Computed values

TlSnAsF6 [P3]
functional: r²SCAN with spin–orbit coupling
valence spin splitting: 0.00 meV
conduction spin splitting: 50 meV
conduction spin splitting coefficient α: 0.21 eV Å

tetragonal sodium tetrafluoroaurate(III) [I4/mcm, tetragonal]
functional: r²SCAN with spin–orbit coupling
valence spin splitting: 0.00 meV
valence spin splitting coefficient α: 0.00 eV Å
conduction spin splitting: 0.00 meV
conduction spin splitting coefficient α: 0.00 eV Å

orthorhombic CdGa₂Cl₄ (cadmium gallium chloride) [Pbam, orthorhombic]
functional: r²SCAN with spin–orbit coupling
valence spin splitting: 0.00 meV
valence spin splitting coefficient α: 0.00 eV Å
conduction spin splitting: 0.00 meV
conduction spin splitting coefficient α: 0.00 eV Å

NaSbTeO6 [P-31c]
functional: r²SCAN with spin–orbit coupling
valence spin splitting: 0.00 meV
valence spin splitting coefficient α: 0.00 eV Å
conduction spin splitting: 0.00 meV
conduction spin splitting coefficient α: 0.00 eV Å

BaLa2Te4 [Cmcm]
functional: r²SCAN with spin–orbit coupling
valence spin splitting: 0.00 meV
valence spin splitting coefficient α: 0.00 eV Å
conduction spin splitting: 0.00 meV
conduction spin splitting coefficient α: 0.00 eV Å

triclinic C₁₇H₁₁BCl₂F₂N₂O₂ [P1̄, triclinic]
functional: r²SCAN with spin–orbit coupling
valence spin splitting: 0.00 meV
valence spin splitting coefficient α: 0.00 eV Å
conduction spin splitting: 0.00 meV
conduction spin splitting coefficient α: 0.00 eV Å